Computed values

With r2SCAN+SOC, we obtain for n-type carriers in AsSeI (P21/c, #14) a Seebeck coefficient at 300 K and a carrier concentration of 1e+18 cm⁻³ of -514 μV K⁻¹, a Seebeck coefficient at 300 K and a carrier concentration of 1e+19 cm⁻³ of -319 μV K⁻¹, a Seebeck coefficient at 300 K and a carrier concentration of 1e+20 cm⁻³ of -151 μV K⁻¹ and a Seebeck coefficient at 300 K and a carrier concentration of 1e+21 cm⁻³ of -51 μV K⁻¹. Calculations on Y3GaSe6 (Cmc21) with HSE yield a calculated band gap of 2.39 eV. Calculations on Ni2Cu (P-3m1) with r²SCAN yield a modulus of rigidity of 85 GPa. Calculations on Mg3Y2La (P4/mmm, #123) with r²SCAN yield a lowest optical phonon frequency at Γ (imaginary shown as negative) of 70.09 cm-1. With r2SCAN+rVV10, we obtain for Rb2YAcS4 (P2/m, #10) a S 3p PDOS per atom integrated over occupied states of 4.9 and a centre of gravity of the occupied S 3p states with respect to the top of the valence band of -1.12 eV. With r2SCAN+U, we obtain for strontium nickel niobate (P-3m1, #164) a B0 of 159 GPa. Calculations on CsLiAm2O4 (Cmcm, #63) with r²SCAN yield a ⟨q_Bader⟩(Cs) of 0.78 e, a ⟨q_Bader⟩(Li) of 0.88 e, a ⟨q_Bader⟩(Am) of 1.94 e and a ⟨q_Bader⟩(O) of -1.39 e. Calculations on Sc2(SeO3)3 (P63/m) with r²SCAN yield a conduction-band Fröhlich electron–phonon coupling constant of 3.04, an electron polaron stabilization energy of 225 meV, an electron-polaron mass m_pol of 2.6 m_e, a hole polaron coupling constant (Froehlich alpha) of 6.81 and a mean LO phonon frequency ωLO of 71 meV. With r2SCAN+SOC, we obtain for p-type conduction in Tl2TiO3 (Pnma, #62) a Seebeck coefficient at 900 K and a carrier concentration of 1e+18 cm⁻³ of 791 μV K⁻¹, a Seebeck coefficient at 900 K and a carrier concentration of 1e+19 cm⁻³ of 593 μV K⁻¹, a Seebeck coefficient at 900 K and a carrier concentration of 1e+20 cm⁻³ of 394 μV K⁻¹ and a Seebeck coefficient at 900 K and a carrier concentration of 1e+21 cm⁻³ of 190 μV K⁻¹. Calculations on niobium dioxide fluoride (Cmcm, #63) with r²SCAN yield an average volume per atom of 17.4 Å^3/atom. With r2SCAN+SOC, we obtain for holes in calcium ferrite-type MgAl2O4 (Pnma) a Seebeck coefficient at 900 K and a carrier concentration of 1e+18 cm⁻³ of 855 μV K⁻¹, a Seebeck coefficient at 900 K and a carrier concentration of 1e+19 cm⁻³ of 656 μV K⁻¹, a Seebeck coefficient at 900 K and a carrier concentration of 1e+20 cm⁻³ of 458 μV K⁻¹ and a Seebeck coefficient at 900 K and a carrier concentration of 1e+21 cm⁻³ of 259 μV K⁻¹. Calculations on U3Hf5C8 (C2/m, #12) with r²SCAN yield a formation energy per atom of -0.74 eV atom⁻¹. With r2SCAN+rVV10, we obtain for amorphous Ti53Al47 oxide (remark: a learned potential made the glass) an optical dielectric constant of 4.31 and a static dielectric constant (electronic + ionic) of 22.3. Calculations on Be2Al2Si2P3N3 (P1, #1) with r2SCAN+D3(BJ) (remark: doubtful: differences from other cells or methods may come from unequal k-meshes, smearings or other settings) yield an average electronic part of the relative permittivity of 7.602. With r2SCAN+rVV10 with HSE06 band edges, we obtain for F-43m GaP(111)B on P63/m Si3N4(0001) a valence band step from the substrate to the film of 1.07 eV and a conduction band step from the substrate to the film of -2.51 eV. With r2SCAN+rVV10, we obtain for SrCaZnSb2 (Cmc21, #36) a B0 of 42 GPa.